{"formula": "lutetium oxysulphide (Lu₂O₂S)", "sg": "P3̄m1", "xc": "r2SCAN+rVV10", "volume of the unit cell [Å³]": 76.00, "number of atoms in the cell": 5}
{"formula": "Al3 Cr1", "sg": "I4/mmm", "xc": "HSE06", "volume of the unit cell [Å³]": 122.1, "number of formula units Z": 2, "volume per atom [Å³]": 15.26}
{"formula": "Hf1 Mo1 Sb1", "sg": "I4/mmm", "xc": "r2SCAN", "volume of the unit cell [Å³]": 253.3, "number of formula units Z": 4}
{"formula": "Mn1 Pd5", "sg": "P6̄2m", "xc": "SevenNet-0 (machine-learned potential)", "remark": "not the ground state", "volume of the unit cell (Z = 1) [Å³]": 91.96, "volume per atom [Å³]": 15.33}